First-principles data

monoclinic HfTiS4 [#10] by rev-vdW-DF2 -> unit cell volume 122.7 Å³, number of formula units Z 1
trigonal CaTa3ON5 [#145] by hybrid DFT (HSE06) -> unit cell volume (Z = 3) 363.6 Å³, volume per atom 12.12 Å³
triclinic BiSb3S4Br4 [#1] by PET-OMAD-S+D3(BJ) (machine-learned potential) -> unit cell volume 293.3 Å³, number of formula units Z 1, volume per atom 24.44 Å³
tetragonal HfTiNbN3 [#107] by MACE-MPA-0 (machine-learned potential) -> unit cell volume 130.6 Å³, number of formula units Z 2
rhombohedral NaCu2PdCl6 [#148] by DFT (r2SCAN) -> unit cell volume (hexagonal axes, Z = 3) 667.2 Å³
tetragonal Cs2LiYSb2 [#115] by DFT (r2SCAN) -> unit cell volume 234.4 Å³, number of atoms in the cell 6, volume per atom 39.06 Å³
wolframite-type scandium orthoniobate [#13] by DFT (r2SCAN) -> unit cell volume 139.7 Å³, number of atoms in the cell 12, volume per atom 11.64 Å³
orthorhombic CoWP [#62] by MACE-MPA-0 (machine-learned potential) -> unit cell volume (12 atoms) 143.6 Å³
orthorhombic Nb2VGe6 [#21] by HSE12s -> unit cell volume 276.1 Å³, number of formula units Z 2, volume per atom 15.34 Å³
cubic VMnRuCo [#216] by DFT (r2SCAN) -> unit cell volume (16 atoms) 204.1 Å³
tetragonal TiNbN2 [#123] by DFT-PBE -> unit cell volume (Z = 1) 40.95 Å³
orthorhombic platinum digermanide [#58] by DFT (LDA) -> unit cell volume 102.3 Å³, number of atoms in the cell 6